r2SCAN+U shifted to the HSE06 gap run on ZnCrF₆ (zinc chromium fluoride) [R-3] finished: refractive index at long wavelengths = 1.65, electronic permittivity = 2.72, refractive index at 589 nm = 1.68, birefringence at long wavelengths = 0.013, birefringence at 589 nm = 0.016, Abbe number = 24
r2SCAN shifted to the HSE06 gap run on YScS₃ (yttrium scandium sulfide) [Pnma] finished: refractive index at long wavelengths = 2.59, electronic permittivity = 6.71, refractive index at 589 nm = 2.78, birefringence at long wavelengths = 0.062, birefringence at 589 nm = 0.080, Abbe number = 10
r2SCAN+rVV10 shifted to the HSE06 gap run on C₇H₉BrClNO₄ [P-1] finished: refractive index at long wavelengths = 1.71, electronic permittivity = 2.94, refractive index at 589 nm = 1.75, birefringence at long wavelengths = 0.274, birefringence at 589 nm = 0.306, Abbe number = 31
r2SCAN+U shifted to the HSE06 gap run on LiScVO₄ (lithium scandium vanadium oxide) [Imma] finished: refractive index at long wavelengths = 2.04, electronic permittivity = 4.16, refractive index at 589 nm = 2.10, birefringence at long wavelengths = 0.161, birefringence at 589 nm = 0.183, Abbe number = 24
r2SCAN shifted to the HSE06 gap run on CaAl₂TiO₆ (calcium aluminum titanium oxide) [C2/c] finished: refractive index at long wavelengths = 1.76, electronic permittivity = 3.11, refractive index at 589 nm = 1.79, birefringence at long wavelengths = 0.092, birefringence at 589 nm = 0.096, Abbe number = 43
r2SCAN shifted to the HSE06 gap + SOC run on BaPb₂Ti₂O₇ (barium lead titanium oxide) [R32] finished: refractive index at long wavelengths = 1.99, electronic permittivity = 3.95, refractive index at 589 nm = 2.05, birefringence at long wavelengths = 0.115, birefringence at 589 nm = 0.132, Abbe number = 22
r2SCAN+rVV10 shifted to the HSE06 gap run on RbKPdSe2 [Imm2] finished: refractive index at long wavelengths = 2.40, electronic permittivity = 5.76, refractive index at 589 nm = 2.72, birefringence at long wavelengths = 0.754, birefringence at 589 nm = 1.170, onset of direct absorption at 1 per μm = 2.45 eV
r2SCAN+rVV10 shifted to the HSE06 gap run on C10H12CdCl2CuN4O7 [P-1] finished: refractive index at long wavelengths = 1.74, electronic permittivity = 3.01, refractive index at 589 nm = 1.78, birefringence at long wavelengths = 0.296, birefringence at 589 nm = 0.326, Abbe number = 24
r2SCAN shifted to the HSE06 gap run on Au₃P₁₁ (gold phosphide) [Cm] finished: refractive index at long wavelengths = 3.61, electronic permittivity = 13.0, refractive index at 589 nm = 4.83, birefringence at long wavelengths = 0.078, birefringence at 589 nm = 0.327, onset of direct absorption at 1 per μm = 1.74 eV
r2SCAN+rVV10 shifted to the HSE06 gap run on K₂AgAsBr₆ [R-3] finished: refractive index at long wavelengths = 2.32, electronic permittivity = 5.37, refractive index at 589 nm = 2.60, birefringence at long wavelengths = 0.000, birefringence at 589 nm = 0.038, onset of direct absorption at 1 per μm = 2.85 eV
r2SCAN shifted to the HSE06 gap + SOC run on RbNaAt₂ [R-3m] finished: refractive index at long wavelengths = 1.92, electronic permittivity = 3.68, refractive index at 589 nm = 2.02, birefringence at long wavelengths = 0.008, birefringence at 589 nm = 0.010, Abbe number = 10
r2SCAN+rVV10 shifted to the HSE06 gap run on Rb₃H₂I [P-3m1] finished: refractive index at long wavelengths = 1.67, electronic permittivity = 2.78, refractive index at 589 nm = 1.71, birefringence at long wavelengths = 0.024, birefringence at 589 nm = 0.028, Abbe number = 21